According to r2SCAN+rVV10, Tl₃Mg₂SnCl₉ in P3̄m1 has an electron effective mass m* of 0.51 m0.
At the HSE06 level, Ge₂TeSe₆ in C2/m (remark: doubtful: it includes the strain energy of another functional's geometry) shows a formation energy per atom of -0.05 eV per atom.
At the r2SCAN with HSE06 band edges level, O-site S (S_O) in magnesium metaphosphate in C2/c (site 8f at 0.08 0.11 0.15, in the growth that favours it most) (remark: further charges may be stable) shows a ΔH_f (E_F = E_VBM + E_g/2) of 0.75 eV.
At the r2SCAN+rVV10 level, amorphous Al93Si7 oxide (remark: a learned potential made the glass) shows a volumetric mass density of 3.184 g/cm³, a Young's modulus of 160 GPa, an avg. CN of cations of 4.60, a mean bond length ⟨d⟩ of 1.805 Å and a ΔE_f of -3.21 eV per atom.
At the r2SCAN level, Rh₄B₃ in R3̄m shows a plasma energy ħω_p of 4.08 eV, an rms Fermi velocity ⟨v_F²⟩^(1/2) of 3.95 ×10⁵ m/s, a product of resistivity and mean free path of 13.4 ×10⁻¹⁶ Ω m², a minimum unscreened plasma frequency of 4.01 eV, a maximum Drude plasma frequency of 4.20 eV and a best-axis ρλ of 12.7 ×10⁻¹⁶ Ω m².
At the r2SCAN+rVV10 shifted to the HSE06 gap level, C₈H₁₀Br₂ in C2/c shows a threshold energy for direct absorption of 1 per micrometer of 5.17 eV, a computed blueshift of the absorption onset from the bandgap of 0.02 eV, a threshold energy for direct absorption of 10 per micrometer of 5.21 eV, a direct contribution to the absorption coefficient at 589 nm of 0.00 per μm and a photovoltaic efficiency limit of a 0.5 μm film from direct optical transitions of 0.0 %.
At the r2SCAN+rVV10 shifted to the HSE06 gap level, Ba₂SnP₂ in P2₁/c shows a n(589 nm) for E ⊥ bc of 3.08, an index of refraction along c at a wavelength of 589 nm of 4.09 and an index of refraction along b at a wavelength of 589 nm of 4.10.
According to r2SCAN, the (011) surface of MnP-type PtGe in Pnma (ending in Ge over Pt) has a surface energy σ of 0.95 J m⁻².
At the r2SCAN+rVV10 level, HgAuBr₄ in C2/c shows a cell volume per atom of 29.8 Å3/atom.
According to r2SCAN, K3Bi2(PO4)3 in C2/c has an electron self-trapping energy of 1.17 eV, a self-trapped electron level depth of 2.91 eV and a self-trapping energy of a metal- or metalloid-centered electron polaron of 1.17 eV.
According to r2SCAN+U, Co₃OF₅ in P1̄ has an elastic tensor component C24 of -17.1 GPa, an elastic tensor component C25 of -2.8 GPa, an elastic tensor component C26 of -11.4 GPa, an elastic tensor component C34 of -13.0 GPa, an elastic tensor component C35 of -11.6 GPa and an elastic tensor component C36 of -5.0 GPa.
According to HSE06+D3, C22H24S2 in P-1 (at 1 GPa) has a computed smallest direct gap of 3.445 eV.
At the PBEsol level, MnPd8 in I4/mmm shows a cell volume per atom of 14.4 Å3/atom.
At the r2SCAN level, SrCaLaSbO6 in Pc shows an ω_max of 688 cm-1, a frequency of the uppermost LO branch as q → 0 of 688 cm-1, a ⟨ω_ph⟩ of 316 cm-1, a Debye temp. (from avg. phonon frequency) of 605 K, a maximum phonon gap width Δω_max of 29 cm-1 and an energy of zero-point lattice vibrations of 58.7 meV atom⁻¹.
At the r2SCAN level, Ti₂W₂Mn in I4/mmm shows a volume-normalized absorption cross section of a small nanosphere in water (400–700 nm) of 12 μm²/μm³ and a volume-normalized absorption cross section of a small nanosphere in water (700–1350 nm) of 5.0 μm²/μm³.
At the r2SCAN level, Ti₈V₂Fe in C2/m shows a V-site V_zz of 1.79 ×10²¹ V/m², a (V_xx − V_yy)/V_zz at the V site of 0.40, a V quadrupolar coupling magnitude of 2.26 MHz, a highest NQR transition frequency for V of 0.475 MHz, a Fe-site V_zz of -3.87 ×10²¹ V/m² and a (V_xx − V_yy)/V_zz at the Fe site of 0.65.